Simulation summary

According to PET-MAD-S 1.6 (machine-learned potential), HfIrCu (Cmcm) (-1.5% biaxial strain in the (010) plane) has a lowest optical phonon at the zone centre (negative if imaginary) of 87.08 cm⁻¹. According to GGA-PBEsol, monoclinic Mg₃Y₄Fe₂ (No. 10) has a lowest optical phonon at the zone centre (negative if imaginary) of 72.18 cm⁻¹. According to SevenNet-l3i5+D3(BJ) (machine-learned potential), rhombohedral AgTaO₃ (No. 167) has a lowest optical phonon at the zone centre (negative if imaginary) of 52.51 cm⁻¹. At the HSE level, tetragonal LaLiBi₂ (No. 129) (lattice fixed to that of LaPdBi₂) shows a lowest optical phonon at the zone centre (negative if imaginary) of 47.58 cm⁻¹. According to GGA-PBEsol, 2H-YCuO₂ ([112̄0]–[11̄00] shear strain: +3.6%) has a lowest optical phonon at the zone centre (negative if imaginary) of 37.32 cm⁻¹, a mean electronic relative permittivity of 5.069 and a long-wavelength refractive index (mean over directions) of 2.252. According to PET-OMat-S (machine-learned potential), trigonal In₄Ga₂N₅As (No. 156) has a lowest optical phonon at the zone centre (negative if imaginary) of 34.26 cm⁻¹. According to GGA-PBEsol, hexagonal NiGa₂Al₆ (No. 189) has a lowest optical phonon at the zone centre (negative if imaginary) of 96.45 cm⁻¹. At the MACE-MPA-0 (machine-learned potential) level, orthorhombic La₂Pt₂Al (No. 71) shows a lowest optical phonon at the zone centre (negative if imaginary) of 66.26 cm⁻¹. According to r²SCAN, monoclinic ScInAl₂N₄ (No. 10) has a lowest optical phonon at the zone centre (negative if imaginary) of 156.1 cm⁻¹, a mean lattice thermal conductivity at 300 K of 14.62 W/(m K) and a mean lattice thermal conductivity at 300 K with a single isotope of each element of 14.64 W/(m K). At the PET-MAD-S 1.6 (machine-learned potential) level, rhombohedral CdHg₆Se₇ (No. 160) shows a lowest optical phonon at the zone centre (negative if imaginary) of 13.64 cm⁻¹. According to GGA-PBEsol, rhombohedral Pt₂Cu₃ (No. 166) ((0001)-plane biaxial strain: -2.4%) has a lowest optical phonon at the zone centre (negative if imaginary) of 44.07 cm⁻¹. At the r²SCAN level, tetragonal Ti₃FeRh₂ (No. 123) (remark: doubtful: the cells may be in different spin or electronic states, so their differences needn't come from the stated change) shows a lowest optical phonon at the zone centre (negative if imaginary) of 59.72 cm⁻¹.